First-principles data

At the r2SCAN+rVV10 level, the (130) facet of orthorhombic Sr₂ZnAsP [Cmc2₁, no. 36] (top layer Sr, then Zn, from the bulk band edges) shows an E_vac − E_VBM of 2.95 eV. According to DFT-r2SCAN, orthorhombic ScHf₂Ni₄Ge₂Si₂ [Immm, no. 71] has a number of electrons in occupied 3d states per Sc atom of 2.0, a centre of gravity of the occupied Sc 3d states with respect to the Fermi energy of -2.23 eV, a number of electrons in occupied 5d states per Hf atom of 3.1, a centre of gravity of the occupied Hf 5d states with respect to the Fermi energy of -3.18 eV, a number of electrons in occupied 3d states per Ni atom of 8.9 and a centre of gravity of the occupied Ni 3d states with respect to the Fermi energy of -2.44 eV. According to DFT-r2SCAN, SrAgZn2F8 [I-4] has an E_hull of 92 meV per atom, a cohesive energy Ec of 3.82 eV per atom and a volumetric mass density of 4.95 g cm⁻³. According to BLYP, orthorhombic dysprosium ferrite [Pnma, no. 62] (remark: in its own antiferromagnetic order; 4f moments left out) has a net magnetic moment μ of 0.00 μB per atom.